Simulation summary

With r²SCAN, we obtain for ScHfSn [P4/nmm, tetragonal] a unit cell volume (6 atoms) of 140.0 Å³.
Calculations on La3Au3Bi4 [I-43d, cubic] with MACE-MPA-0 (machine-learned potential) yield a unit cell volume (40 atoms) of 1145 Å³.
With PET-MAD-S 1.6 (machine-learned potential), we obtain for PbSi2CGe2 [Imm2] a unit cell volume (Z = 2) of 252.8 Å³ and a volume per atom of 21.07 Å³.
With PET-OMAD-S (machine-learned potential), we obtain for HgInGa4Se8 [P-42m] a unit cell volume of 355.4 Å³, a number of atoms in the cell of 14 and a volume per atom of 25.39 Å³.